When wolframite-type ScNbO4 (P2/c) (temperature: 300) is calculated with HSE, the BTE-predicted c-direction phonon thermal conductivity κph at room temperature in HSE06 is 10.82 W/(m·K).

When monoclinic Pt2SnO6 (P2/m) (temperature: 300) is calculated with HSE, the BTE-predicted c-direction phonon thermal conductivity κph at room temperature in HSE06 is 17.50 W/(m·K).

We ran HSE on Mg2Sc3AlS8 (R-3m) (temperature: 300) and found that its BTE-predicted c-direction phonon thermal conductivity κph at room temperature in HSE06 is 8.84 W/(m·K).

When tetragonal HfSn2O6 (P4_2/mnm) (temperature: 300) is calculated with HSE, the BTE-predicted c-direction phonon thermal conductivity κph at room temperature in HSE06 is 28.56 W/(m·K).

When monoclinic CaCo2GeO6 (C2/m) (temperature: 300) is calculated with HSE, the BTE-predicted c-direction phonon thermal conductivity κph at room temperature in HSE06 is 8.55 W/(m·K).